First-principles data

## Cu2AgF6 in #14
r2SCAN results
magnetic moment: 0.00 μB/atom

## YSrSb in #139
r²SCAN+rVV10 results
Sr 4d partial density of states at the Fermi level per eV per Sr atom: 0.52
Y 4d partial density of states at the Fermi level per eV per Y atom: 0.96
Sb 5s partial density of states at the Fermi level per eV per Sb atom: 0.010
Sb 5p partial density of states at the Fermi level per eV per Sb atom: 0.074

## MgTa2Pt9 in P4/mmm
r2SCAN results
Ta 5d partial density of states at the Fermi level per eV per Ta atom: 0.17
Pt 5d partial density of states at the Fermi level per eV per Pt atom: 0.046

## tetragonal VLaO4, O interstitial, in the growth that favours it most
r²SCAN with HSE06 band edges results
formation energy E_f of the defect with charge +4 for a Fermi level at the top of the valence band: 1.34 eV
formation energy E_f of the defect with charge +3 for a Fermi level at the top of the valence band: 0.64 eV
formation energy E_f of the defect with charge +1 for a Fermi level at the top of the valence band: 1.16 eV
formation energy E_f of the defect with charge 0 for a Fermi level at the top of the valence band: 2.10 eV
formation energy E_f of the defect with charge -1 for a Fermi level at the top of the valence band: 5.50 eV
formation energy E_f of the defect with charge -2 for a Fermi level at the top of the valence band: 8.82 eV

## PuYLi2Te4 in #10
r²SCAN+rVV10 results
maximum sphere-projected spin moment: 4.95 μB

## SnZrO4 in #65, electrons
r²SCAN+SOC results
thermoelectric power at 300 K and a carrier density of 1e+18 cm⁻³: -378 uV/K
thermoelectric power at 300 K and a carrier density of 1e+19 cm⁻³: -190 uV/K
thermoelectric power at 300 K and a carrier density of 1e+20 cm⁻³: -58 uV/K

## Gd2ZnO4 in C2/m
r2SCAN results
paramagnetic Curie temperature θp: -20 K

## Hf16.67Si16.67O66.67 glass, As replacing Hf, mean over sites, Fermi level at the valence band's top, against black As and hcp Hf
r2SCAN results
remark: the same calculation in HSE06 failed its lab check; a learned potential made the glass
E_f (q = +1): 6.59 eV
E_f (q = 0): 8.44 eV
E_f (q = -1): 9.51 eV

## SrFe3(P2O7)2 in P21/c
HSE06 results
calculated Eg^dir: 4.01 eV

## GaZnON in #26, at 600 K
r2SCAN results
median mean free path of heat carriers: 82 nm
median group speed of heat-conducting phonon modes: 3.1 km s⁻¹
median relaxation time τ of the heat carriers: 25 ps

## Zr5Y in #189
r2SCAN results
average QTAIM atomic volume of Y: 18.4 Å³
average QTAIM atomic volume of Zr: 25.9 Å³

## NbBaP2O8 in #12
r2SCAN results
remark: without LO-TO splitting
highest Γ-point phonon frequency: 1182 cm⁻¹

## Pm-3m TlCl(110) on P-3m1 SrMg2As2(0001)
r²SCAN+rVV10 with HSE06 band edges results
ΔEv (TlCl relative to SrMg2As2): -1.98 eV
ΔEc (TlCl relative to SrMg2As2): -1.58 eV

## PdLaF6 in #2
r2SCAN results
principal component of the electric field gradient at the lanthanum site: 9.37 ×10²¹ V/m²
(Vxx − Vyy)/Vzz at the La site: 0.69
modulus of the lanthanum nuclear quadrupole coupling e²Qq/h: 46.7 MHz
highest La NQR frequency: 9.50 MHz

## In3Pt2Mg in #26
r2SCAN results
occupation n_5d per Pt atom: 9.1
DOS-weighted average of E − EF over occupied Pt 5d states: -3.47 eV
occupation n_5s per In atom: 1.2
DOS-weighted average of E − EF over occupied In 5s states: -5.92 eV
occupation n_5p per In atom: 2.2
DOS-weighted average of E − EF over occupied In 5p states: -3.74 eV

## MoWTaP3 in #8
SCAN results
DOS within ~0.2 eV of EF: 0.482 states/eV per atom

## 3R-MoSe2
r²SCAN+rVV10 and r²SCAN results
square of the largest thickness-shear coupling factor k: 2.8 %
maximum e31,f of a clamped film: 0.66 C/m²
largest energy harvesting figure of merit e31,f²/ε: 3.0 GPa

## GaSr in #63
r2SCAN results
smallest gallium–gallium separation d_min: 2.59 angstrom
nearest-neighbour Sr–Ga distance: 3.36 angstrom

## PbLi2SiSeS3 in #8
r²SCAN shifted to the HSE06 gap+SOC results
calculated blueshift of the absorption onset from the bandgap: 0.10 eV
direct absorption edge (α = 10 μm⁻¹): 2.55 eV
direct optical absorption coefficient α at λ = 589 nm: 3.8 per μm
ideal solar conversion efficiency of a 0.5 micron thick PV cell without phonon-assisted absorption: 20.6 %

## non-crystalline Co59B30Zr11
r2SCAN results
remark: a learned potential made the glass
density ρ: 7.72 g cm⁻³

## GeS2 in #115
r²SCAN+rVV10 results
enthalpy of formation: -0.36 eV per atom
measured: GeS2 (phase not stated): formation enthalpy = -125.4 kJ/mol (298 K)

## C11H12ClNO4S in #2
r²SCAN+rVV10 results
average net Bader charge per C atom: 0.25 e
average net Bader charge per H atom: 0.07 e
average net Bader charge per O atom: -1.26 e
average net Bader charge per N atom: -1.41 e
average net Bader charge per S atom: 3.08 e
average net Bader charge per Cl atom: -0.26 e

## SnZn3F8 in #8
r2SCAN results
nearest-neighbour Zn–F distance: 1.86 angstrom
nearest-neighbour Sn–F distance: 2.03 angstrom

## Cr2MgAgO8 in #12
r2SCAN results
average QTAIM atomic volume of Ag: 14.7 Å³
average QTAIM atomic volume of Mg: 4.7 Å³
average QTAIM atomic volume of Cr: 7.3 Å³
average QTAIM atomic volume of O: 15.2 Å³